DFT results

formula, symmetry, system, method, remark, result
Li3PaPu2Te6, C2/m, -, r2SCAN+rVV10, -, calculated band gap 0.0 eV
BaSrGeO4, P2_12_12_1, -, HSE06, -, calculated least direct gap 5.84 eV; calculated band gap with spin-orbit coupling 5.83 eV
Sr6Zn5, Immm, -, r2SCAN, -, nearest neighbours (Sr–Zn) 3.30 Å
MgV4S8, F-43m, evaluated at temperature T = 300 K, r2SCAN, -, lattice thermal conductivity 9.7 W/(m K); isotopically pure lattice thermal conductivity 9.7 W/(m K); lattice thermal conductivity in 100 nm grains 4.7 W/(m K); lattice thermal diffusivity 4.9 mm²/s; isochoric heat capacity 1.96 MJ/(m³ K); heat capacity weighted anharmonic linewidth percent of frequency 0.96
amorphous Ga0.6Ge0.4O1.24N0.31 on GaN, -, -, dielectric-dependent PBE0, a learned potential made the glass, calculated insulator gap 4.256 eV
BeMgSn2As4, I-4, -, PBEsol, -, bulk modulus 58 GPa
Zr2AuZn, Cmmm, -, MS-PBEl, -, density of states within about 0.2 eV of the Fermi level 0.868 states/eV per atom; mean Fermi velocity 4.715 10⁵ m/s
TlScF6, R-3, 20 GPa, MACE-MPA-0 (machine-learned potential), without LO-TO splitting, top optical phonon 616 cm-1
1T-TaSe2, P-3m1, "under uniaxial strain of +2% in the [1-100] direction, other dimensions fixed", rev-vdW-DF2, -, lowest optical phonon at the zone centre (negative if imaginary) 145.2 cm⁻¹
PrErH2Cl4, P-6m2, "Va_Cl, 2h position, fractional coordinates 1/3, 2/3, 0.37", r2SCAN+rVV10 with HSE06 band edges, further charges may be stable, unpaired electrons (charge +1) 0.00; unpaired electrons (charge 0) 1; unpaired electrons (charge -1) 0.00
BaCo3Pb2, P6/mmm, -, PBEsol, -, density of states within about 0.4 eV of the Fermi level 1.331 states/eV per atom; shear modulus (Hill average) 48.19 GPa; Young's modulus (Hill average) 122.7 GPa; elastic constant C11 141.5 GPa; elastic constant C12 48.24 GPa; elastic constant C13 67.09 GPa
Cu2Ti5S10, P-1, -, r2SCAN, -, bulk modulus 73 GPa
K3ReClF6, P4/mbm, -, r2SCAN, -, electron mass (along c) 8.3 m_e
Au(111)/Pd2Ge(11-21), -, -, r2SCAN+rVV10, -, work of separation 2.20 J/m²; shortest distance across 2.57 Å; contact potential 0.41 eV
Sr2CdSnCl8, P2/m, -, r2SCAN+rVV10, -, "band centre from the valence band top (filled shells, Cl 3p) -2.37 eV"
Ce3BiTe2, P-3m1, -, r2SCAN+rVV10, -, volume 34 Å³/atom